First-principles data

B1 PbS; DFT (PBEsol); mean linear thermal expansion coefficient at 300 K: 19.78 10⁻⁶/K; mean Grüneisen parameter at 300 K: 2.302; heat capacity at constant pressure at 300 K: 50.32 J/(mol K); entropy at 298.15 K: 89.58 J/(mol K) [experimental value: linear thermal expansion coefficient = 20 10⁻⁶/K (298 K), Grüneisen parameter = 2 (NaCl type), heat capacity = 11.83 cal/(mol K) (298 K), standard entropy = 91.3 J/(mol K) (cubic, 298 K)]